{"compound": "Ca2BiCl", "space_group": "R-3m, No. 166", "method": "r²SCAN+rVV10", "formation energy [eV per atom]": -1.61}
{"compound": "LiZnVO4", "space_group": "P21", "method": "r²SCAN", "atomic volume [Å^3/atom]": 12.6}
{"compound": "Cs2TlF5", "space_group": "Cmcm", "method": "r²SCAN", "signed distance to the hull of all other phases (positive above) [meV atom⁻¹]": 30}
{"compound": "L12 NbZn3", "method": "r²SCAN", "shear elastic modulus [GPa]": 81, "Young modulus [GPa]": 203}
{"compound": "Sc2NiSi6", "space_group": "I4/mmm", "method": "r²SCAN", "magnetic moment [μB per atom]": 0.00}
{"compound": "TiCl3", "space_group": "Fddd, No. 70", "method": "r²SCAN+U+rVV10", "ρ [g/cm^3]": 2.65, "signed distance to the hull of all other phases (positive above) [meV atom⁻¹]": -106, "observed": "TiCl3 (hexagonal): density = 2.64 g/cm³ (298 K)"}
{"compound": "Mg3Ru2Ge", "space_group": "Fd-3m, No. 227", "method": "r²SCAN", "magnetic moment [μB per atom]": 0.00}
{"compound": "TlSnF3", "space_group": "Cc", "method": "rev-vdW-DF2", "magnetic moment [μB per atom]": 0.00}
{"compound": "TlHg2ScF6", "space_group": "Pmmm, No. 47", "method": "an optimally tuned hybrid (PBE-based)", "tuned short-range exact-exchange admixture [%]": 46.6, "⟨r²⟩ − ⟨r⟩² of the Wannier function used for tuning [Å²]": 2.25}
{"compound": "Ba2MnZnSb2F2", "space_group": "P-4m2, No. 115", "method": "HSE06", "theoretical band gap [eV]": 1.44}
{"compound": "LiHgCO3", "space_group": "P-1, No. 2", "method": "r²SCAN, on the structure from HSE06", "ion-clamped dielectric constant from the r2SCAN meta-GGA": 3.27}
{"compound": "IrO2", "space_group": "P42/mnm", "system": "neutral Ir vacancy, 24-atom cell, Ir-rich", "method": "PBE", "remark": "doubtful: it includes the strain energy of another functional's geometry", "energy of formation [eV]": 2.49}